Calculated properties

- zinc-blende BeS (F-43m): PET-MAD-S 1.6 (machine-learned potential) unit cell volume 115.5 Å³, number of atoms in the cell 8, volume per atom 14.43 Å³
- Bi2S3 (C2/m): rev-vdW-DF2 unit cell volume (20 atoms) 508.4 Å³, volume per atom 25.42 Å³
- monoclinic GeV3O9 (Cc, No. 9): r2SCAN+U unit cell volume (Z = 4) 757.1 Å³
- tetragonal FeCsTe2 (I-4m2, No. 119): r2SCAN meta-GGA unit cell volume (8 atoms) 288.6 Å³, volume per atom 36.08 Å³
- monoclinic SiS2O6 (P2_1/c, No. 14): DFT (PBE) unit cell volume (18 atoms) 227.9 Å³
- rhombohedral AgAs3 (R-3m, No. 166): PET-OMat-S (machine-learned potential) unit cell volume (hexagonal axes) 242.0 Å³, number of formula units Z 3
- tetragonal ScNaRbCsF6 (P4/nmm, No. 129): DFT (PBE) unit cell volume (Z = 2) 349.1 Å³
- ZrTiGe2 (P4/mmm): PET-OMAD-S (machine-learned potential) unit cell volume (4 atoms) 73.65 Å³
- cubic In2Y6O (Fm-3m, No. 225): LAK unit cell volume (Z = 4) 952.5 Å³
- cubic CdBa2SeO6 (Fm-3m, No. 225): vdW-DF3-opt2 unit cell volume 554.5 Å³, number of formula units Z 4
- orthorhombic CaS3 (Aea2, No. 41): DFT-LDA unit cell volume (Z = 4) 326.6 Å³
- tetragonal Cd2TeSO8 (P-4m2, No. 115): r2SCAN meta-GGA unit cell volume (Z = 1) 326.9 Å³, volume per atom 27.25 Å³
- MnB4 (P21/c): BLYP unit cell volume 149.2 Å³, number of formula units Z 4
- 1T-ZrS2 (P-3m1, No. 164): optB86b-vdW unit cell volume 67.38 Å³, number of atoms in the cell 3
- orthorhombic Ag2Na3Cl5 (Immm, No. 71): DFT (PBEsol) unit cell volume (Z = 2) 422.1 Å³
- rhombohedral AlAuTe2 (R-3m, No. 166): PET-OMat-S+D3(BJ) (machine-learned potential) unit cell volume (hexagonal axes) 347.2 Å³, number of atoms in the cell 12
- tetragonal In3CuAs2Se2 (P-4m2, No. 115): DFT (PBEsol) unit cell volume 209.0 Å³, number of atoms in the cell 8
- orthorhombic SnCdCu2S2Se2 (Fmm2, No. 42): DFT (PBEsol) unit cell volume 713.0 Å³, number of formula units Z 4, volume per atom 22.28 Å³
- tetragonal Ta5As4 (I4/m, No. 87): r2SCAN meta-GGA unit cell volume 333.4 Å³, number of atoms in the cell 18, volume per atom 18.52 Å³
- Sc3PbS (Cmcm): r2SCAN meta-GGA unit cell volume 434.2 Å³, number of formula units Z 4, volume per atom 21.71 Å³
- hexagonal Ga3Ho5 (P6_3/mcm, No. 193): r2SCAN meta-GGA unit cell volume 409.6 Å³, number of formula units Z 2, volume per atom 25.60 Å³
- cubic AgIrEuH6 (F-43m, No. 216): r2SCAN meta-GGA unit cell volume (Z = 4) 376.2 Å³
- tetragonal NbTiO4 (I-4m2, No. 119): CHGNet 0.3.0 (machine-learned potential) unit cell volume 151.6 Å³, number of formula units Z 2, volume per atom 12.63 Å³
- monoclinic NaHSe (P2_1/m, No. 11): r2SCAN meta-GGA unit cell volume 115.2 Å³, number of atoms in the cell 6